Calculated properties

Within r²SCAN+rVV10, HgAuUTe3 in Cmcm, orthorhombic is found to have an average Hg Bader charge of 0.12 e, an average Au Bader charge of -0.50 e, an average U Bader charge of 1.71 e and an average Te Bader charge of -0.44 e.